First-principles data

Task: estimate the PBEsol result for SnGeSeS3 in P1 (-1% uniaxial strain along [001]) (remark: doubtful).
Answer: hole mass (harmonic mean over directions) 0.514 m_e

Task: estimate the r2SCAN result for Mn₂ZnAs₄ in Fd-3m, #227.
Answer: density 5.73 g/cm³, energy above competing phases 161 meV/atom, cohesive energy 2.96 eV/atom and states at Fermi level 0.33 per eV per atom

Q: What does r2SCAN+rVV10 give for NbOBrCl in C2, #5?
A: The energy above competing phases is -2 meV/atom.

Task: estimate the r2SCAN linear response, Monte Carlo result for KCuMnS₂ in I-4m2, #119.
Answer: Néel temperature by linear response 245 K

Task: estimate the r2SCAN+D4 result for Nb₂Se in P4/nmm, #129.
Answer: computed band gap 0.00 eV

Task: estimate the r2SCAN+rVV10 result for Cs₃Nb₄Se₁₂ in Cm, #8.
Answer: share of Se p in the states at the Fermi level 95 %

Task: estimate the r2SCAN result for BaLaGe in Pnma, #62.
Answer: volume 34.4 Å³ per atom

Q: What does LDA give for MnPdPtNi in Pmmm?
A: The net moment is 1.15 μB per atom.